Calculations on Y4ScS4(110) (I4/m, #87) (11.9-Å-thick slab) with DFT-r2SCAN yield a mean nearest-neighbor separation of 2.646 angstrom, a film thickness (nucleus to nucleus) of 10.88 angstrom and a minimum nearest-neighbour distance of 2.627 angstrom.
With DFT-HSE06, we obtain for Cs2SnBrI3(100) (Immm, #71) (5.8-Å-thick slab) a mean nearest-neighbor separation of 3.216 angstrom, a film thickness (nucleus to nucleus) of 3.453 angstrom and a minimum nearest-neighbour distance of 2.712 angstrom.
Calculations on rutile tin dioxide (-2.25% biaxial strain in (100), no Poisson relaxation) with DFT-HSE06 yield a mean nearest-neighbor separation of 2.029 angstrom, a minimum distance from O to its nearest neighbors of 2.029 angstrom and a largest O–ligand distance in the first coordination shell of 2.031 angstrom.
Calculations on Pb5MgSe3Te3 (P3m1) (-4.5% biaxial strain in the (11-20) plane, other dimensions held) with DFT-HSE06 yield a mean nearest-neighbor separation of 2.934 angstrom, a minimum distance from Pb to its nearest neighbors of 2.945 angstrom and a largest Pb–ligand distance in the first coordination shell of 3.145 angstrom.
Calculations on Hf2W7 (P-3m1) (-3% biaxial strain in the (0001) plane, other dimensions held) with DFT-r2SCAN yield a mean nearest-neighbor separation of 2.702 angstrom, a minimum distance from Hf to its nearest neighbors of 2.714 angstrom and a largest Hf–ligand distance in the first coordination shell of 3.155 angstrom.
Calculations on YHfZn4 (P4/mmm, #123) (at the lattice parameters of YHfCu4) with DFT-r2SCAN yield a mean nearest-neighbor separation of 2.689 angstrom and an average Zn-site bond length (first coordination sphere) of 2.752 angstrom.
Calculations on the (010) surface of W2Mo (Cmcm) (13.3 Å film) with DFT-r2SCAN yield a mean nearest-neighbor separation of 2.695 angstrom, a film thickness (nucleus to nucleus) of 11.08 angstrom and a minimum nearest-neighbour distance of 2.660 angstrom.
With DFT-r2SCAN, we obtain for Au4AgCuAl2 (R-3m, #166) (shear strain of +2.25% between the [11-20] and [1-100] directions) a mean nearest-neighbor separation of 2.662 angstrom, a minimum distance from Cu to its nearest neighbors of 2.618 angstrom and a largest Cu–ligand distance in the first coordination shell of 2.728 angstrom.